| crystal | symmetry | theory | spin-spiral energy gain over the lowest collinear state [meV per magnetic atom] | magnitude of the spin-spiral wave vector q [° per nm] | angular deviation δθ from collinearity for the nearest twisted spin pair in the magnetic spiral [degrees] | relative reduction in the energy cost of a spin twist due to competing magnetic couplings [%] |
|---|---|---|---|---|---|---|
| ScMn4Si2 | P42/mnm | DFT (r2SCAN) | 0.0 | 0 | 0.00 | 30 |